Computed values

Within r2SCAN + spin-orbit coupling, electrons in Cu2Ga2TeS3 (C2) is found to have a Seebeck coefficient at 300 K and a carrier concentration of 1e+18 cm⁻³ of -258 μV K⁻¹, a Seebeck coefficient at 300 K and a carrier concentration of 1e+19 cm⁻³ of -98 μV K⁻¹ and a Seebeck coefficient at 300 K and a carrier concentration of 1e+20 cm⁻³ of -29 μV K⁻¹. Within r2SCAN + spin-orbit coupling, electrons in Rb2KInF6 (P21/c) is found to have a Seebeck coefficient at 300 K and a carrier concentration of 1e+18 cm⁻³ of -422 μV K⁻¹, a Seebeck coefficient at 300 K and a carrier concentration of 1e+19 cm⁻³ of -230 μV K⁻¹ and a Seebeck coefficient at 300 K and a carrier concentration of 1e+20 cm⁻³ of -78 μV K⁻¹.